Computed values

- P4 Ti3 (#62): DFT-PBEsol cell volume V 438.6 Å³, number of formula units Z 4
- La2SiBr2 (C2/m): r2SCAN+rVV10 unit cell volume 630.4 Å³, number of formula units Z 4
- Co1 Ge2 Pd1 (#26): DFT-r2SCAN cell volume V (8 atoms) 116.2 Å³
- La1 Pd1 Si1 Zn2 (#44): DFT-r2SCAN unit cell volume 188.2 Å³, number of atoms in the cell 10
- Ba2 O4 V1 (#139): DFT-PBEsol cell volume V 203.6 Å³, number of formula units Z 2
- Ho3 S6 Tb1 (#11): DFT-r2SCAN volume of the conventional unit cell 457.8 Å³, number of formula units Z 2
- Ga3 Ge1 Ir4 (#123): SevenNet-l3i5 (machine-learned potential) unit-cell volume (Z = 1) 116.3 Å³, volume per atom 14.53 Å³
- Fe6 Ge2 Si1 (#189): DFT-r2SCAN volume of the conventional unit cell 109.4 Å³, number of atoms in the cell 9, volume per atom 12.15 Å³
- MnCo2PtNi4 (P4/mmm): SevenNet-0 (machine-learned potential) unit cell volume 94.23 Å³, number of atoms in the cell 8, volume per atom 11.78 Å³
- Al3 Ga1 Te4 (#156): r2SCAN+rVV10 unit cell volume 248.6 Å³, number of formula units Z 1
- Cu2 Si2 U1 (#129): DFT-r2SCAN cell volume 158.4 Å³, number of atoms in the cell 10, volume per atom 15.84 Å³
- Te2 Zr1 (#164): PBE+D3(BJ) unit cell volume 84.99 Å³, number of formula units Z 1, volume per atom 28.33 Å³
- Ba1 Be2 O4 Zn1 (#190): DFT-r2SCAN unit cell volume 193.0 Å³, number of formula units Z 2, volume per atom 12.06 Å³
- Ta4NbTiC3 (P3m1): HISS unit cell volume 121.6 Å³, number of atoms in the cell 9
- Ca5 O6 Sc1 (#12): DFT-r2SCAN unit cell volume (Z = 2) 315.6 Å³
- As2 O2 Sr2 Te3 (#12): SevenNet-l3i5 (machine-learned potential) unit-cell volume 480.5 Å³, number of formula units Z 2
- Co1 F3 Li4 O2 (#166): r2SCAN+rVV10 unit cell volume (hexagonal axes, Z = 3) 235.2 Å³
- Hf1 O1 Ti2 (#65): DFT-PBEsol unit cell volume 113.3 Å³, number of formula units Z 2
- Ge1 Ti2 (#139): DFT-PBEsol unit cell volume (Z = 4) 188.6 Å³
- B1 Ga1 Mn1 O5 (#14): r2SCAN+U unit-cell volume 283.2 Å³, number of atoms in the cell 32, volume per atom 8.850 Å³
- PdGe (P213): DFT-HSE06 conventional cell volume (Z = 4) 125.0 Å³
- cubic perovskite SrNbO₃: DFT-r2SCAN cell volume V (Z = 1) 65.85 Å³
- Co3 Ge2 S2 (#166): PET-OMat-S (machine-learned potential) volume of the conventional unit cell (hexagonal axes) 292.9 Å³, number of atoms in the cell 21
- Au7 Rh1 (#225): OFR2 cell volume (32 atoms) 533.9 Å³, volume per atom 16.68 Å³
- B2 ScRu (Pm-3m): PET-OMat-S (machine-learned potential) cell volume (Z = 1) 33.12 Å³, volume per atom 16.56 Å³
- Zr₂SnC MAX phase (#194): DFT-r2SCAN volume of the conventional unit cell (Z = 2) 144.6 Å³, volume per atom 18.08 Å³
- S1 Sn1 (#44): optB88-vdW volume of the unit cell (4 atoms) 102.9 Å³
- Cu5 La2 Si3 (#72): DFT-r2SCAN volume of the unit cell 684.4 Å³, number of atoms in the cell 40
- Nb5Co4P4 (I4/m): DFT-PBE conventional cell volume 348.7 Å³, number of atoms in the cell 26
- ordered HgSe₀.₆Te₀.₄ (#44): DFT-r2SCAN volume of the unit cell (20 atoms) 636.5 Å³
- ordered NaBr₀.₇₅Cl₀.₂₅ (#221): DFT-PBE volume of the unit cell (8 atoms) 212.3 Å³
- Cd1 Hg3 Mg2 O6 (#146): CHGNet 0.3.0 (machine-learned potential) cell volume V (hexagonal axes, Z = 3) 576.6 Å³